Simulation summary

InAl₅As₅Sb (Cm), neutral As vacancy (V_{As}) (site 2 of 5), 36-atom cell by TASK (remark: doubtful) -> net magnetic moment of the simulation cell (spin only) 0.500 Bohr magnetons, largest local magnetic moment (spin contribution) 0.056 Bohr magnetons
ScGaO₃ (R3), Ti atom occupying a Sc lattice site (Ti_{Sc}) (site 1 of 2), 1 in 8 by r2SCAN -> net magnetic moment of the simulation cell (spin only) 1 Bohr magnetons, largest local magnetic moment (spin contribution) 0.653 Bohr magnetons
Cu₂SiS₃ (Cm), Cl atom occupying a S lattice site (Cl_{S}) (next to 3 Cu and 1 Si), 1 in 18 by WC -> net magnetic moment of the simulation cell (spin only) 1 Bohr magnetons, largest local magnetic moment (spin contribution) 0.294 Bohr magnetons
D03 Fe₃Ga, Cu atom occupying a Fe lattice site (Cu_{Fe}) (next to 8 Fe), 1 in 24 by r2SCAN (remark: doubtful) -> net magnetic moment of the simulation cell (spin only) 58.82 Bohr magnetons
Y₃TaO₇ (Cmcm), Mo atom occupying a Ta lattice site (Mo_{Ta}), 1 in 4 by r2SCAN -> net magnetic moment of the simulation cell (spin only) 1 Bohr magnetons
ZnSe (zinc monoselenide) (Cm), Cu atom occupying a Zn lattice site (Cu_{Zn}) (site 3 of 6), 1 in 18 by LDA (remark: doubtful) -> net magnetic moment of the simulation cell (spin only) 0.331 Bohr magnetons, largest local magnetic moment (spin contribution) 0.095 Bohr magnetons
CrPt₆In (P4/mmm), Cu atom occupying a Cr lattice site (Cu_{Cr}), 1 in 4 by HSE06 (remark: doubtful) -> net magnetic moment of the simulation cell (spin only) 12.57 Bohr magnetons
CuAlSSe (I2₁2₁2₁), P atom occupying a S lattice site (P_{S}), 1 in 8 by PBEsol (remark: doubtful: the moment doesn't fit the electron count, so bands are partly filled on this k-mesh) -> net magnetic moment of the simulation cell (spin only) 0.815 Bohr magnetons, largest local magnetic moment (spin contribution) 0.117 Bohr magnetons
K2LaO6I (Fm-3m), N substituting for O, 16.7% N by WC -> net magnetic moment of the simulation cell (spin only) 1 Bohr magnetons, largest local magnetic moment (spin contribution) 0.521 Bohr magnetons
ferroelectric lithium metaniobate (R3c), P atom occupying an O lattice site (P_{O}), 1 in 24 by PBEsol -> net magnetic moment of the simulation cell (spin only) 1 Bohr magnetons, largest local magnetic moment (spin contribution) 0.389 Bohr magnetons
BaCu2O2 (I41/amd), Ni substituting for Cu, 1 in 12 by r2SCAN+rVV10 -> net magnetic moment of the simulation cell (spin only) 1 Bohr magnetons, largest local magnetic moment (spin contribution) 0.880 Bohr magnetons
LiFeO₃ (R-3), neutral Li antisite on the Fe site (Li_{Fe}), 40-atom cell by LAK -> net magnetic moment of the simulation cell (spin only) 3 Bohr magnetons, largest local magnetic moment (spin contribution) 2.605 Bohr magnetons
ScCr₂AlS₆ (R3), neutral Al antisite on the Cr site (Al_{Cr}) (site 2 of 2), 30-atom cell by LDA -> net magnetic moment of the simulation cell (spin only) 15 Bohr magnetons, largest local magnetic moment (spin contribution) 2.664 Bohr magnetons
CsH₂SI (P2₁/m), Te atom occupying an I lattice site (Te_{I}), 1 in 6 by MS0 -> net magnetic moment of the simulation cell (spin only) 1.002 Bohr magnetons, largest local magnetic moment (spin contribution) 0.446 Bohr magnetons
AlSnO3 (P-31m), Zn substituting for Al, 1 in 6 by r2SCAN -> net magnetic moment of the simulation cell (spin only) 1 Bohr magnetons, largest local magnetic moment (spin contribution) 0.158 Bohr magnetons
Ba₂SrSeO₆ (Fm-3m), P atom occupying an O lattice site (P_{O}), 1 in 24 by LDA -> net magnetic moment of the simulation cell (spin only) 1 Bohr magnetons, largest local magnetic moment (spin contribution) 0.320 Bohr magnetons
InAl7P3As5 (Cm), neutral P vacancy (next to 2 Al and 2 In), 48-atom cell by PBEsol (remark: doubtful) -> net magnetic moment of the simulation cell (spin only) 0.257 Bohr magnetons, largest local magnetic moment (spin contribution) 0.025 Bohr magnetons
molybdic anhydride-II, Zn atom occupying a Mo lattice site (Zn_{Mo}), 12.5% Zn by rVV10 (remark: doubtful: the cell isn't fully relaxed) -> net magnetic moment of the simulation cell (spin only) 3.126 Bohr magnetons, largest local magnetic moment (spin contribution) 1.420 Bohr magnetons
BaSnF6 (Fm-3m), neutral F vacancy, 32-atom cell by PBEsol -> net magnetic moment of the simulation cell (spin only) 1 Bohr magnetons, largest local magnetic moment (spin contribution) 0.110 Bohr magnetons
LaCO (C2/m), P atom occupying a C lattice site (P_{C}), 1 in 8 by PBEsol -> net magnetic moment of the simulation cell (spin only) 0.956 Bohr magnetons, largest local magnetic moment (spin contribution) 0.168 Bohr magnetons
dinickel orthosilicate spinel, Na atom occupying a Si lattice site (Na_{Si}), 1 in 8 by PBEsol+SOC -> net magnetic moment of the simulation cell (spin only) 28.97 Bohr magnetons, largest local magnetic moment (spin contribution) 1.546 Bohr magnetons, largest magnitude of the atomic orbital moment μ_L 0.146 Bohr magnetons
Y3MoO6 (R-3), Ti substituting for Y, 8.33% Ti by LDA+U -> net magnetic moment of the simulation cell (spin only) 13 Bohr magnetons, largest local magnetic moment (spin contribution) 2.316 Bohr magnetons
Sr2SbBr (R-3m), Sn substituting for Sb, 1 in 7 by r2SCAN -> net magnetic moment of the simulation cell (spin only) 0.997 Bohr magnetons, largest local magnetic moment (spin contribution) 0.264 Bohr magnetons
CaN₆ (Fddd), Se atom occupying a N lattice site (Se_{N}) (2-fold site), 1 in 36 by PBEsol -> net magnetic moment of the simulation cell (spin only) 1 Bohr magnetons, largest local magnetic moment (spin contribution) 0.283 Bohr magnetons